Computed values

crystal; space group; functional; result
C12H12Br4CuN2; P-1, triclinic; r2SCAN+rVV10; unit cell volume (31 atoms) 371.4 Å³
TeBr3; Cm, monoclinic; r2SCAN+D3(BJ); "unit cell volume 550.8 Å³; number of atoms in the cell 16"